1. Co2Zn3Si (Fd-3m): r2SCAN unit cell volume (Z = 16) 1175 Å³
2. L21 YCu2In: PET-OMAD-S (machine-learned potential) unit cell volume (Z = 4) 279.5 Å³
3. KLaSb (Imm2): PBE unit cell volume 444.0 Å³, number of formula units Z 4
4. otavite (cadmium carbonate) (R-3c): rVV10 unit cell volume (hexagonal axes, Z = 6) 354.9 Å³
5. Ra3Ga3NbSi2O14 (P1): r2SCAN unit cell volume 339.5 Å³, number of formula units Z 1, volume per atom 14.76 Å³
6. Co2NiRh5 (I4/mmm): r2SCAN unit cell volume (Z = 2) 207.4 Å³
7. B2 nickel monoaluminide (Pm-3m): AM05 unit cell volume 23.46 Å³, number of formula units Z 1, volume per atom 11.73 Å³
8. MoN2 (molybdenum dinitride) (P-6m2): r2SCAN+rVV10 unit cell volume 28.20 Å³, number of atoms in the cell 3
9. Rh6Pt (C2/m): r2SCAN unit cell volume (Z = 2) 195.2 Å³, volume per atom 13.94 Å³
10. Sb (antimony) (I4/mmm): mBEEF unit cell volume 51.88 Å³, number of atoms in the cell 2
11. Zr2TiPd3 (Cmmm): r2SCAN unit cell volume (12 atoms) 212.6 Å³
12. Ge3Sn (Fm-3m): PBE unit cell volume (16 atoms) 344.5 Å³
13. Hf3FeAl3Si2 (P-62m): r2SCAN unit cell volume (Z = 1) 144.4 Å³
14. Cd2Hg3Se3Te2 (R3m): MACE-MPA-0 (machine-learned potential) unit cell volume (hexagonal axes) 998.3 Å³, number of formula units Z 3
15. ThB6 (thorium hexaboride) (Pm-3m): r2SCAN unit cell volume (Z = 1) 69.34 Å³
16. CuGa2Te4 (C2): r2SCAN unit cell volume 410.0 Å³, number of formula units Z 2, volume per atom 29.28 Å³